DFT results

cadmium fluoride (110)/cadmium diphosphide (100) junction
functional: r2SCAN+rVV10
interfacial work of separation: 0.949 J/m2
shortest distance across the interface: 2.31 Å
interfacial dipole energy: -0.211 eV

Ca2AgAl6 (C2/m)
functional: r2SCAN
elastic tensor component C11: 110 GPa
elastic tensor component C12: 36.0 GPa
elastic tensor component C13: 43.1 GPa
elastic tensor component C22: 118 GPa
elastic tensor component C23: 45.5 GPa
elastic tensor component C33: 110 GPa

monoclinic Np2LiF8 (C2/m)
functional: HSE06
calculated bandgap energy: 0.32 eV

monoclinic Sr2Ba3Si2N6 (C2/c), at 600 kelvin
functional: r2SCAN
lattice thermal conductivity (kL): 1.2 W/m·K
lattice thermal conductivity without isotope scattering: 1.2 W/m·K
κ_lat (grain size 100 nm): 1.1 W/m·K
thermal diffusivity of the lattice: 0.58 mm²/s
heat capacity at constant volume (Cv): 2.11 MJ/(m³ K)
heat-capacity-weighted anharmonic linewidth-to-frequency ratio in percent: 3.9